crystal  space group  functional  result
Mg₅ZnSSe₅  R3, #146  PET-OMAD-S (machine-learned potential)  volume of the conventional unit cell (hexagonal axes) 896.4 Å³; number of formula units Z 3
KYPt₂  P4/mmm, #123  r2SCAN meta-GGA  unit cell volume (4 atoms) 94.76 Å³; volume per atom 23.69 Å³
BaPbZr₂O₆  I4mm, #107  DFT (PBEsol)  unit-cell volume (Z = 2) 292.3 Å³; volume per atom 14.61 Å³
Au13Cu2  P-1  EAM (force field)  volume of the unit cell (Z = 1) 239.9 Å³
TiTaSiGe  Cm, #8  DFT (PBE)  cell volume V (Z = 2) 128.4 Å³
Ti5TaC3  P-3m1  r2SCAN meta-GGA  unit-cell volume 482.4 Å³; number of atoms in the cell 36
Ag3SnF7  Cm  r²SCAN+rVV10  unit cell volume (22 atoms) 302.5 Å³; volume per atom 13.75 Å³
CoCuSn8  C222  optPBE-vdW  conventional cell volume 485.0 Å³; number of formula units Z 2